First-principles data

Crystal; Space group; Case; Functional; Result
lead(II) oxide; P4/nmm, no. 129; -; HSE06; total magnetic moment per atom 0.00 μB per atom
Y3NiPd; C2/m; -; r2SCAN; "real part of the relative permittivity at 633 nm -3.3; imaginary relative permittivity (2nk) at 633 nm 17"
K2SrCdSb2; Pmc21; electrons; HSE06 with spin–orbit coupling; "maximum power factor per unit relaxation time (PF/τ) at 300 K 1.5 ×10¹⁰ W/(m K² s); maximum power factor per unit relaxation time (PF/τ) at 600 K 6.2 ×10¹⁰ W/(m K² s); maximum power factor per unit relaxation time (PF/τ) at 900 K 15 ×10¹⁰ W/(m K² s)"
AgGeF5; C2/c; -; r2SCAN; "average vibrational frequency of the silver atoms 79 cm⁻¹; average vibrational frequency of the germanium atoms 302 cm⁻¹; average vibrational frequency of the fluorine atoms 326 cm⁻¹"